crystal & symmetry & case & functional & remark & lowest stable charge [e] \\
\hline
cubic Y2O3 & Ia-3, #206 & Zr–vacancy defect pair (Zr_Y–V_Y) & hybrid DFT (HSE06) & shallow levels aren't counted & -2 \\
C & Fd-3m & Al on C's site next to interstitial C & hybrid DFT (HSE06) & the host may rearrange around Al_C–C_i(-3); shallow levels aren't counted & -3 \\
zinc-blende GaSb & F-43m & Te on Sb's site next to a vacancy of Sb & hybrid DFT (HSE06) & Te_Sb–v_Sb can rearrange into a lower defect; shallow levels aren't counted & -2 \\
monoclinic ZrO2 & P21/c & N on O's site next to Sc on Zr's site & hybrid DFT (HSE06) & shallow levels aren't counted & -2 \\
zincblende Si0.5Ge0.5 & - & Ga–F defect pair (Ga_Si–F_i), ordered alloy structure & hybrid DFT (HSE06) & Ga_Si–F_i can rearrange into a lower defect; shallow levels aren't counted & -2 \\
B1 MgO & - & N–vacancy defect pair (N_O–V_Mg) & hybrid DFT (HSE06) & N_O–v_Mg can rearrange into a lower defect; shallow levels aren't counted & -3 \\
2H-MoS2 & - & N–vacancy defect pair (N_S–V_Mo) & hybrid DFT (HSE06) & the host may rearrange around N_S–v_Mo(-3); N_S–v_Mo(-3) may not be converged; N_S–v_Mo can rearrange into a lower defect; shallow levels aren't counted & -3 \\
ordered Hf0.5Zr0.5O2 & Pc, #7 & F–Ga defect pair (F_O–Ga_Hf), ordered alloy structure & hybrid DFT (HSE06) & the host may rearrange around F_O–Ga_Hf(-2); shallow levels aren't counted & -2 \\
2H-WS2 & - & Re–vacancy defect pair (Re_W–V_W) & hybrid DFT (HSE06) & Re_W–v_W(-3) may not be converged; shallow levels aren't counted & -3 \\